Simulation summary

Q: What does r²SCAN give for ScNiSi<sub>3</sub> (space group Cmmm)?
A: The per-atom electron population of the occupied Sc(3d) states is 2.0, the normalized first moment of the occupied Sc 3d projected density of states about E<sub>F</sub> is -2.36 eV, the per-atom electron population of the occupied Ni(3d) states is 8.9, the normalized first moment of the occupied Ni 3d projected density of states about E<sub>F</sub> is -3.19 eV, the per-atom electron population of the occupied Si(3p) states is 2.9 and the normalized first moment of the occupied Si 3p projected density of states about E<sub>F</sub> is -4.21 eV.

Q: What does r2SCAN+rVV10 give for C<sub>9</sub>H<sub>15</sub>NO<sub>4</sub> (space group P-1)?
A: The per-atom electron population of the occupied N(2p) states is 3.0 and the occupied N 2p band centre relative to the VBM is -7.17 eV.

Task: estimate the r²SCAN result for EuPtAl<sub>2</sub>Ge (space group I4mm).
Answer: per-atom electron population of the occupied Eu(5d) states 1.8, normalized first moment of the occupied Eu 5d projected density of states about E<sub>F</sub> -3.25 eV, per-atom electron population of the occupied Eu(4f) states 6.8, normalized first moment of the occupied Eu 4f projected density of states about E<sub>F</sub> -0.37 eV, per-atom electron population of the occupied Pt(5d) states 9.0 and normalized first moment of the occupied Pt 5d projected density of states about E<sub>F</sub> -4.15 eV

Q: What does r²SCAN give for Hf<sub>4</sub>Ni<sub>7</sub>Ge<sub>6</sub> (space group Im-3m)?
A: The per-atom electron population of the occupied Hf(5d) states is 3.2, the normalized first moment of the occupied Hf 5d projected density of states about E<sub>F</sub> is -3.14 eV, the per-atom electron population of the occupied Ni(3d) states is 8.8, the normalized first moment of the occupied Ni 3d projected density of states about E<sub>F</sub> is -2.46 eV, the per-atom electron population of the occupied Ge(4s) states is 1.4 and the normalized first moment of the occupied Ge 4s projected density of states about E<sub>F</sub> is -9.65 eV.

Q: What does r2SCAN+rVV10 give for Al(NH<sub>3</sub>)<sub>2</sub>I<sub>3</sub> (space group C2/m)?
A: The per-atom electron population of the occupied Al(3p) states is 1.3, the occupied Al 3p band centre relative to the VBM is -5.12 eV, the per-atom electron population of the occupied N(2p) states is 4.3, the occupied N 2p band centre relative to the VBM is -7.34 eV, the per-atom electron population of the occupied H(1s) states is 0.5 and the occupied H 1s band centre relative to the VBM is -8.08 eV.

Task: estimate the r2SCAN+rVV10 result for BaIn<sub>2</sub>Bi (space group Cmcm).
Answer: per-atom electron population of the occupied Bi(6s) states 1.8, normalized first moment of the occupied Bi 6s projected density of states about E<sub>F</sub> -10.85 eV, per-atom electron population of the occupied Bi(6p) states 3.8 and normalized first moment of the occupied Bi 6p projected density of states about E<sub>F</sub> -2.39 eV

Q: What does r2SCAN+U+rVV10 give for hexagonal CsCuCl<sub>3</sub> (space group P6<sub>1</sub>22)?
A: The per-atom electron population of the occupied Cs(5p) states is 6.0, the occupied Cs 5p band centre relative to the VBM is -6.20 eV, the per-atom electron population of the occupied Cu(3d) states is 9.3, the occupied Cu 3d band centre relative to the VBM is -3.31 eV, the per-atom electron population of the occupied Cl(3p) states is 5.6 and the occupied Cl 3p band centre relative to the VBM is -1.69 eV.

Task: estimate the r²SCAN result for CuAsSe (space group Pbcn).
Answer: per-atom electron population of the occupied Cu(3d) states 9.7, occupied Cu 3d band centre relative to the VBM -2.83 eV, per-atom electron population of the occupied As(4s) states 1.7, occupied As 4s band centre relative to the VBM -11.95 eV, per-atom electron population of the occupied As(4p) states 3.2 and per-atom electron population of the occupied Se(4p) states 4.6